Computed values

DFT (PBEsol) predicts that SrRh2B2 (Fddd) has a volume of the conventional unit cell (Z = 8) of 592.0 Å³ and a volume per atom of 14.80 Å³. rev-vdW-DF2 predicts that Ge2TiSbTe5 (P3m1) has a volume of the conventional unit cell (Z = 1) of 253.3 Å³.